DFT results

[anisotropic Eliashberg theory in r2SCAN] VTc4Si3 in I4/mcm, spin-orbit: if heavy: r2SCAN superconducting critical temperature from the anisotropic Eliashberg equations with any spin–orbit coupling (SOC) correction applied = 19.2 K